At the r2SCAN+rVV10 level, NiCu₂ (P-62m) shows a cell volume V of 99.19 Å³ and a number of formula units Z of 3.
According to PBEsol, B1 PbS has a cell volume (Z = 4) of 205.4 Å³.
At the LDA level, WMn₂Pt (P4/mmm) shows a volume of the conventional unit cell (4 atoms) of 50.51 Å³ and a volume per atom of 12.63 Å³.
According to MS2, InAlP₂ (P3m1) has a volume of the conventional unit cell of 91.68 Å³ and a number of formula units Z of 1.
According to r2SCAN-L, WPdPt (Cmcm) has a volume of the unit cell (12 atoms) of 183.4 Å³ and a volume per atom of 15.28 Å³.
At the PBE level, monoclinic CsH₂PO₄ (P2₁/m) shows a cell volume of 245.7 Å³, a number of atoms in the cell of 16 and a volume per atom of 15.36 Å³.
According to r²SCAN, B3 ZnO has a cell volume (Z = 4) of 95.06 Å³.
At the MACE-MPA-0 (machine-learned potential) level, Rb₄CuPBr₃ (P-6m2) shows a volume of the conventional unit cell of 381.5 Å³, a number of atoms in the cell of 9 and a volume per atom of 42.39 Å³.
At the PBEsol level, RuGe₂ (I4/mcm) shows a conventional cell volume of 183.6 Å³ and a number of atoms in the cell of 12.
According to r2SCAN+rVV10, Y₂SbSe (R-3m) has a unit cell volume (hexagonal axes) of 318.7 Å³ and a number of formula units Z of 3.
According to PBEsol, Pt₂Cd₃ (P-3m1) has a unit-cell volume (Z = 1) of 96.79 Å³ and a volume per atom of 19.36 Å³.
At the r²SCAN level, Ta₆AgPd₃ (Amm2) shows a volume of the unit cell (Z = 2) of 337.8 Å³.
According to PBEsol, YGe2NbO8 (I-4) has a cell volume V of 252.6 Å³ and a number of formula units Z of 2.
According to revPBE, GeSiO₄ (Cmmm) has a volume of the conventional unit cell of 108.8 Å³, a number of atoms in the cell of 12 and a volume per atom of 9.066 Å³.
At the PBEsol level, BaZnGe (Cmcm) shows a cell volume V (12 atoms) of 319.6 Å³.
At the r²SCAN level, CsTa₄WSi₁₀N₂₀ (Amm2) shows a cell volume (Z = 2) of 963.4 Å³.
At the PET-OMAD-S (machine-learned potential) level, Hf₃Zr₂CN₄ (I4/mmm) shows a volume of the conventional unit cell (20 atoms) of 234.1 Å³.
According to PBEsol, TaVMn (Imma) has a cell volume V (12 atoms) of 163.7 Å³.
According to r²SCAN, LuPd₅P (P4/mmm) has a unit-cell volume of 111.2 Å³, a number of atoms in the cell of 7 and a volume per atom of 15.88 Å³.
According to rev-vdW-DF2, Mo3ReSe8 (Pmm2) has a unit cell volume of 244.5 Å³, a number of formula units Z of 1 and a volume per atom of 20.37 Å³.
According to r2SCAN+rVV10, Ba₂CaBi₂ (Cmc2₁) has a conventional cell volume of 867.0 Å³ and a number of atoms in the cell of 20.
At the HSE06 level, Cs₂SiP₂ (Ibam) shows a unit cell volume (20 atoms) of 672.4 Å³.
According to r2SCAN+D3(BJ), Zn2HgSe2Te (Cm) has a conventional cell volume (12 atoms) of 314.9 Å³.
At the PBEsol level, Co₃IrPt₄Si₄ (I-42m) shows a unit-cell volume of 312.5 Å³ and a number of formula units Z of 2.